With r2SCAN+rVV10, we obtain for Nb₂PS₁₀ (P2₁2₁2, No. 18) a phonon entropy at 50 K of 34 J/(mol K), a phonon entropy at 100 K of 96 J/(mol K), a phonon entropy at 200 K of 224 J/(mol K), a phonon entropy at 298 K of 325 J/(mol K), a phonon entropy at 600 K of 532 J/(mol K) and a phonon entropy at 1000 K of 693 J/(mol K).